Simulation summary

compound, symmetry, theory, result
Fe₄W, #69, r²SCAN+rVV10, unit cell volume 244.8 Å³; number of atoms in the cell 20
As₅Br₅N₂S₈, #1, r²SCAN+D4, unit cell volume 557.8 Å³; number of atoms in the cell 20; volume per atom 27.89 Å³
GaInSe₂, #187, PBE+D3(BJ), volume of the unit cell 214.0 Å³; number of formula units Z 2
LuNi₄P₂, #136, PBEsol, cell volume 170.8 Å³; number of atoms in the cell 14